First-principles data

CsAlF4 (space group I41/a) by DFT (r2SCAN) => unit cell volume (24 atoms) 475.7 Å³
CdMg₂O₃ (space group No. 71) by DFT (r2SCAN) => unit cell volume (12 atoms) 128.4 Å³, volume per atom 10.70 Å³
TaVC₂ (space group No. 123) by DFT (r2SCAN) => unit cell volume 40.85 Å³, number of atoms in the cell 4
PbSnS3 (space group R3m) by r2SCAN+rVV10 => unit cell volume (hexagonal axes, 15 atoms) 374.7 Å³
MoTi₂ (space group No. 139) by OFR2 => unit cell volume 97.02 Å³, number of formula units Z 2
CaSc₂O₄ (calcium scandate) (space group No. 62) by PET-OMAD-S (machine-learned potential) => unit cell volume (Z = 4) 323.3 Å³
SrPo (space group Fm-3m) by DFT (r2SCAN) => unit cell volume 322.7 Å³, number of formula units Z 4
B2 CuY by DFT (LDA) => unit cell volume 38.55 Å³, number of atoms in the cell 2
V₂AgKO₆ (space group No. 15) by r2SCAN+U => unit cell volume 653.2 Å³, number of atoms in the cell 40
SbB3As4 (space group P-4m2) by DFT (PBEsol) => unit cell volume 135.6 Å³, number of atoms in the cell 8
LaSeAt (space group R-3m) by SCAN+rVV10 => unit cell volume (hexagonal axes) 697.8 Å³, number of atoms in the cell 18
HfSiO₄ (hafnium silicate) (space group No. 141) by DFT (PBE) => unit cell volume (24 atoms) 264.6 Å³